## Ni2AsSe2 in P63/mmc
r2SCAN+rVV10 results
unscreened Drude ħω_p: 3.39 eV
lowest bare plasma energy over all polarisations: 2.85 eV
lowest plasmon energy ħω_pl: 20.77 eV
solar absorptivity of the opaque material: 41 %
visible light transmittance of a 10 nm film: 18 %
bandwidth of hyperbolic dispersion: 0.00 eV

## In2PPd8 in Immm
DFT-r2SCAN results
unscreened Drude ħω_p: 4.44 eV
lowest bare plasma energy over all polarisations: 3.98 eV
Q_LSP (−ε′/ε″) at 633 nm: 0.46
solar absorptivity of the opaque material: 37 %
visible light transmittance of a 10 nm film: 29 %
bandwidth of hyperbolic dispersion: 0.00 eV

## PdPtSi in Pnma
DFT-r2SCAN results
unscreened Drude ħω_p: 3.46 eV
lowest bare plasma energy over all polarisations: 2.76 eV
lowest plasmon energy ħω_pl: 19.32 eV
Q_LSP (−ε′/ε″) at 633 nm: 0.03
solar absorptivity of the opaque material: 45 %
visible light transmittance of a 10 nm film: 25 %

## Al3Ga2Sc2 in C2/m
DFT-r2SCAN results
unscreened Drude ħω_p: 4.24 eV
lowest bare plasma energy over all polarisations: 3.53 eV
lowest plasmon energy ħω_pl: 14.77 eV
solar absorptivity of the opaque material: 40 %
visible light transmittance of a 10 nm film: 20 %
bandwidth of hyperbolic dispersion: 0.00 eV

## AlCoCuZr in F-43m
DFT-r2SCAN results
unscreened Drude ħω_p: 2.04 eV
lowest plasmon energy ħω_pl: 15.47 eV
solar absorptivity of the opaque material: 46 %
visible light transmittance of a 10 nm film: 30 %
mean imaginary dielectric constant ε₂ due to interband transitions at wavelengths of 800 to 2500 nm: 41

## CsCl-type CdSr
DFT-r2SCAN results
unscreened Drude ħω_p: 5.19 eV
lowest plasmon energy ħω_pl: 8.49 eV
Q_LSP (−ε′/ε″) at 633 nm: 0.50
solar absorptivity of the opaque material: 33 %
visible light transmittance of a 10 nm film: 40 %
mean imaginary dielectric constant ε₂ due to interband transitions at wavelengths of 800 to 2500 nm: 20

## Ba2Ca3Zn2 in Cmmm
DFT-r2SCAN results
unscreened Drude ħω_p: 3.05 eV
lowest bare plasma energy over all polarisations: 2.65 eV
lowest plasmon energy ħω_pl: 8.52 eV
Q_LSP (−ε′/ε″) at 633 nm: 1.0
solar absorptivity of the opaque material: 36 %
visible light transmittance of a 10 nm film: 52 %

## Bi2CaIn5 in Pbam
r2SCAN+rVV10 results
unscreened Drude ħω_p: 4.20 eV
lowest bare plasma energy over all polarisations: 3.35 eV
lowest plasmon energy ħω_pl: 11.44 eV
Q_LSP (−ε′/ε″) at 633 nm: 0.84
solar absorptivity of the opaque material: 23 %
visible light transmittance of a 10 nm film: 14 %

## Al8Pd4Sr in I4/mmm
DFT-r2SCAN results
unscreened Drude ħω_p: 4.50 eV
lowest bare plasma energy over all polarisations: 3.91 eV
lowest plasmon energy ħω_pl: 15.09 eV
Q_LSP (−ε′/ε″) at 633 nm: 0.07
solar absorptivity of the opaque material: 39 %
visible light transmittance of a 10 nm film: 26 %

## InNb2Ti in P4/mmm
DFT-r2SCAN results
unscreened Drude ħω_p: 4.17 eV
lowest bare plasma energy over all polarisations: 3.51 eV
lowest plasmon energy ħω_pl: 18.14 eV
Q_LSP (−ε′/ε″) at 633 nm: 0.01
solar absorptivity of the opaque material: 39 %
visible light transmittance of a 10 nm film: 18 %

## Cu4Ge4Sc2Y in Immm
DFT-r2SCAN results
unscreened Drude ħω_p: 3.11 eV
lowest bare plasma energy over all polarisations: 2.46 eV
lowest plasmon energy ħω_pl: 15.98 eV
solar absorptivity of the opaque material: 50 %
visible light transmittance of a 10 nm film: 21 %
bandwidth of hyperbolic dispersion: 0.00 eV

## Ta6Ti2W in P-3m1
DFT-r2SCAN results
unscreened Drude ħω_p: 4.46 eV
lowest bare plasma energy over all polarisations: 4.39 eV
lowest plasmon energy ħω_pl: 21.10 eV
Q_LSP (−ε′/ε″) at 633 nm: 0.42
solar absorptivity of the opaque material: 34 %
visible light transmittance of a 10 nm film: 36 %

## GaSr2Zn4 in P21/m
DFT-r2SCAN results
unscreened Drude ħω_p: 3.44 eV
lowest bare plasma energy over all polarisations: 3.38 eV
lowest plasmon energy ħω_pl: 11.27 eV
Q_LSP (−ε′/ε″) at 633 nm: 0.33
solar absorptivity of the opaque material: 35 %
visible light transmittance of a 10 nm film: 26 %

## Cu8GaGe2 in Immm
DFT-r2SCAN results
unscreened Drude ħω_p: 6.12 eV
lowest bare plasma energy over all polarisations: 5.58 eV
lowest plasmon energy ħω_pl: 15.35 eV
Q_LSP (−ε′/ε″) at 633 nm: 1.2
solar absorptivity of the opaque material: 29 %
visible light transmittance of a 10 nm film: 40 %

## La5RhSn2 in Pbam
DFT-r2SCAN results
unscreened Drude ħω_p: 1.85 eV
lowest bare plasma energy over all polarisations: 1.48 eV
lowest plasmon energy ħω_pl: 11.85 eV
solar absorptivity of the opaque material: 49 %
visible light transmittance of a 10 nm film: 30 %
bandwidth of hyperbolic dispersion: 0.00 eV

## AlBi3Pd12 in P4/mmm
DFT-r2SCAN results
unscreened Drude ħω_p: 3.13 eV
lowest bare plasma energy over all polarisations: 2.44 eV
Q_LSP (−ε′/ε″) at 633 nm: 0.11
solar absorptivity of the opaque material: 37 %
visible light transmittance of a 10 nm film: 14 %
bandwidth of hyperbolic dispersion: 0.00 eV

## Ag5InSc6 in Cmmm
DFT-r2SCAN results
unscreened Drude ħω_p: 3.71 eV
lowest bare plasma energy over all polarisations: 3.58 eV
lowest plasmon energy ħω_pl: 11.30 eV
Q_LSP (−ε′/ε″) at 633 nm: 0.08
solar absorptivity of the opaque material: 45 %
visible light transmittance of a 10 nm film: 43 %

## CGaTi3 in P4/mbm
DFT-r2SCAN results
unscreened Drude ħω_p: 2.84 eV
lowest plasmon energy ħω_pl: 17.26 eV
solar absorptivity of the opaque material: 50 %
visible light transmittance of a 10 nm film: 19 %
bandwidth of hyperbolic dispersion: 0.00 eV
mean imaginary dielectric constant ε₂ due to interband transitions at wavelengths of 800 to 2500 nm: 22

## HfMg4 in I4/mmm
DFT-r2SCAN results
unscreened Drude ħω_p: 4.99 eV
lowest bare plasma energy over all polarisations: 3.50 eV
lowest plasmon energy ħω_pl: 12.46 eV
Q_LSP (−ε′/ε″) at 633 nm: 0.38
solar absorptivity of the opaque material: 27 %
visible light transmittance of a 10 nm film: 13 %

## Au2PbBi in Amm2
DFT-r2SCAN results
unscreened Drude ħω_p: 7.21 eV
lowest bare plasma energy over all polarisations: 6.41 eV
lowest plasmon energy ħω_pl: 10.46 eV
Q_LSP (−ε′/ε″) at 633 nm: 0.85
solar absorptivity of the opaque material: 26 %
visible light transmittance of a 10 nm film: 21 %

## RbS8Sn4 in C2/m
r2SCAN+rVV10 results
unscreened Drude ħω_p: 2.23 eV
lowest bare plasma energy over all polarisations: 0.13 eV
lowest plasmon energy ħω_pl: 1.13 eV
interband absorption edge: 2.87 eV
transparency bandwidth above the plasmon resonance: 1.74 eV
solar absorptivity of the opaque material: 78 %

## AgBa3Ga2 in Cmmm
DFT-r2SCAN results
unscreened Drude ħω_p: 3.63 eV
lowest bare plasma energy over all polarisations: 2.75 eV
lowest plasmon energy ħω_pl: 9.01 eV
Q_LSP (−ε′/ε″) at 633 nm: 0.68
solar absorptivity of the opaque material: 38 %
visible light transmittance of a 10 nm film: 38 %

## Y6SnSi2Te3 in C2/m
r2SCAN+rVV10 results
unscreened Drude ħω_p: 1.82 eV
lowest bare plasma energy over all polarisations: 1.70 eV
lowest plasmon energy ħω_pl: 15.05 eV
solar absorptivity of the opaque material: 60 %
visible light transmittance of a 10 nm film: 41 %
bandwidth of hyperbolic dispersion: 0.00 eV

## AlAuBaZn2 in Imm2
DFT-r2SCAN results
unscreened Drude ħω_p: 4.62 eV
lowest bare plasma energy over all polarisations: 4.06 eV
lowest plasmon energy ħω_pl: 9.87 eV
Q_LSP (−ε′/ε″) at 633 nm: 0.46
solar absorptivity of the opaque material: 35 %
visible light transmittance of a 10 nm film: 26 %